DFT results

formula, space group, case, theory, result
yttrium chromium oxide YCrO3, "Pnma, orthorhombic", T/K = 600, r²SCAN+U, 100 × F_cubic/F_harmonic at classical thermal displacements 19; % of heat-carrying phonon scattering from 4ph processes 10; percentage of κ_lat carried by phonon coherences 12
Tm(SO4)(OH), P21/c, at 600 K, DFT (r2SCAN), 100 × F_cubic/F_harmonic at classical thermal displacements 19
CuCo4GaS8, F-43m, at 300 K, DFT (r2SCAN), 100 × F_cubic/F_harmonic at classical thermal displacements 13; % of heat-carrying phonon scattering from 4ph processes 5; percentage of κ_lat carried by phonon coherences 1
Ba2Te3, P-1, at 300 K, r²SCAN+rVV10, 100 × F_cubic/F_harmonic at classical thermal displacements 24; % of heat-carrying phonon scattering from 4ph processes 10; percentage of κ_lat carried by phonon coherences 11
Sr2CuCrO3S, P4/nmm, at 300 K, DFT (r2SCAN), 100 × F_cubic/F_harmonic at classical thermal displacements 17; % of heat-carrying phonon scattering from 4ph processes 17; percentage of κ_lat carried by phonon coherences 12
lanthanum copper selenide LaCuSe2, "P2_1/c, monoclinic", T/K = 300, r²SCAN+rVV10, 100 × F_cubic/F_harmonic at classical thermal displacements 23; % of heat-carrying phonon scattering from 4ph processes 19; percentage of κ_lat carried by phonon coherences 31
dissakisite-(La) (CaLaMgAl2Si3O13H), -, T/K = 300, DFT (r2SCAN), 100 × F_cubic/F_harmonic at classical thermal displacements 14; % of heat-carrying phonon scattering from 4ph processes 10; percentage of κ_lat carried by phonon coherences 22
Ge2O3, "R-3, rhombohedral", T/K = 600, r²SCAN+rVV10, 100 × F_cubic/F_harmonic at classical thermal displacements 19; % of heat-carrying phonon scattering from 4ph processes 6; percentage of κ_lat carried by phonon coherences 4
magnesium hafnium oxide MgHf2O5, "Cmcm, orthorhombic", T/K = 300, DFT (r2SCAN), 100 × F_cubic/F_harmonic at classical thermal displacements 14; % of heat-carrying phonon scattering from 4ph processes 7; percentage of κ_lat carried by phonon coherences 3
manganese tungsten selenide Mn2WSe4, "P1, triclinic", T/K = 600, DFT (r2SCAN), 100 × F_cubic/F_harmonic at classical thermal displacements 27; % of heat-carrying phonon scattering from 4ph processes 6; percentage of κ_lat carried by phonon coherences 9
yttrium chloride YCl3, "C2/m, monoclinic", T/K = 300, r²SCAN+rVV10, 100 × F_cubic/F_harmonic at classical thermal displacements 22; % of heat-carrying phonon scattering from 4ph processes 30; percentage of κ_lat carried by phonon coherences 14
barium gallium aluminum telluride BaGaAlTe4, "P4/nbm, tetragonal", T/K = 600, r²SCAN+rVV10, 100 × F_cubic/F_harmonic at classical thermal displacements 28; % of heat-carrying phonon scattering from 4ph processes 14; percentage of κ_lat carried by phonon coherences 10
calcium zirconium sulfide Ca2ZrS4, "Pbam, orthorhombic", T/K = 300, DFT (r2SCAN), 100 × F_cubic/F_harmonic at classical thermal displacements 19; % of heat-carrying phonon scattering from 4ph processes 16; percentage of κ_lat carried by phonon coherences 14
SmKP2S6, "P2_1, monoclinic", T/K = 600, DFT (r2SCAN), 100 × F_cubic/F_harmonic at classical thermal displacements 23; % of heat-carrying phonon scattering from 4ph processes 13; percentage of κ_lat carried by phonon coherences 29
CePO4, P6222, at 600 K, r²SCAN+U, 100 × F_cubic/F_harmonic at classical thermal displacements 19; % of heat-carrying phonon scattering from 4ph processes 19; percentage of κ_lat carried by phonon coherences 19
CoVO4, C2/m, at 300 K, r²SCAN+U, 100 × F_cubic/F_harmonic at classical thermal displacements 13; % of heat-carrying phonon scattering from 4ph processes 4; percentage of κ_lat carried by phonon coherences 2
Na4Ga3Ge3O12I, P-43n, at 300 K, DFT (r2SCAN), 100 × F_cubic/F_harmonic at classical thermal displacements 17; % of heat-carrying phonon scattering from 4ph processes 16; percentage of κ_lat carried by phonon coherences 17
In2TeSe, "P-6m2, hexagonal", T/K = 600, r²SCAN+rVV10, 100 × F_cubic/F_harmonic at classical thermal displacements 27; % of heat-carrying phonon scattering from 4ph processes 25; percentage of κ_lat carried by phonon coherences 2
yttrium zirconium sulfide Y2ZrS5, "Pnma, orthorhombic", T/K = 300, DFT (r2SCAN), 100 × F_cubic/F_harmonic at classical thermal displacements 16; % of heat-carrying phonon scattering from 4ph processes 3; percentage of κ_lat carried by phonon coherences 11
SiTeS, P21/c, at 600 K, r²SCAN+rVV10, 100 × F_cubic/F_harmonic at classical thermal displacements 23; % of heat-carrying phonon scattering from 4ph processes 26; percentage of κ_lat carried by phonon coherences 12
magnesium molybdenum oxide Mg3MoO6, "R-3, rhombohedral", T/K = 300, DFT (r2SCAN), 100 × F_cubic/F_harmonic at classical thermal displacements 16; % of heat-carrying phonon scattering from 4ph processes 8; percentage of κ_lat carried by phonon coherences 28
PdS2O7, "P2_1/c, monoclinic", T/K = 300, DFT (r2SCAN), 100 × F_cubic/F_harmonic at classical thermal displacements 14
cesium strontium uranium selenide Cs3Sr2USe6, "C2/m, monoclinic", T/K = 600, r²SCAN+rVV10, 100 × F_cubic/F_harmonic at classical thermal displacements 29; % of heat-carrying phonon scattering from 4ph processes 18; percentage of κ_lat carried by phonon coherences 20
calcium yttrium niobium oxide Ca2YNbO6, "P2_1/c, monoclinic", T/K = 300, DFT (r2SCAN), 100 × F_cubic/F_harmonic at classical thermal displacements 16; % of heat-carrying phonon scattering from 4ph processes 20; percentage of κ_lat carried by phonon coherences 25
niobium oxide Nb2O3, "R-3, rhombohedral", T/K = 300, DFT (r2SCAN), 100 × F_cubic/F_harmonic at classical thermal displacements 13; % of heat-carrying phonon scattering from 4ph processes 2; percentage of κ_lat carried by phonon coherences 2
strontium tin sulfide SrSnS3, "Pnma, orthorhombic", T/K = 300, DFT (r2SCAN), 100 × F_cubic/F_harmonic at classical thermal displacements 18; % of heat-carrying phonon scattering from 4ph processes 6; percentage of κ_lat carried by phonon coherences 9
Ca3BO3As, "P6_3/mmc, hexagonal", T/K = 300, DFT (r2SCAN), 100 × F_cubic/F_harmonic at classical thermal displacements 14; % of heat-carrying phonon scattering from 4ph processes 11; percentage of κ_lat carried by phonon coherences 9
yttrium aluminum nitride YAl3N4, "Cm, monoclinic", T/K = 300, DFT (r2SCAN), 100 × F_cubic/F_harmonic at classical thermal displacements 13; % of heat-carrying phonon scattering from 4ph processes 2; percentage of κ_lat carried by phonon coherences 0.00
Lu2Si2O7, "P2_1/c, monoclinic", T/K = 600, DFT (r2SCAN), 100 × F_cubic/F_harmonic at classical thermal displacements 19; % of heat-carrying phonon scattering from 4ph processes 15; percentage of κ_lat carried by phonon coherences 14
Pd3P2Se6S2, "P-3m1, trigonal", T/K = 600, r²SCAN+rVV10, 100 × F_cubic/F_harmonic at classical thermal displacements 25; % of heat-carrying phonon scattering from 4ph processes 17; percentage of κ_lat carried by phonon coherences 11
RbZn2HP2O8, "P-1, triclinic", T/K = 300, DFT (r2SCAN), 100 × F_cubic/F_harmonic at classical thermal displacements 15
barium strontium oxide BaSr4O5, "C2/m, monoclinic", T/K = 300, DFT (r2SCAN), 100 × F_cubic/F_harmonic at classical thermal displacements 16; % of heat-carrying phonon scattering from 4ph processes 8; percentage of κ_lat carried by phonon coherences 9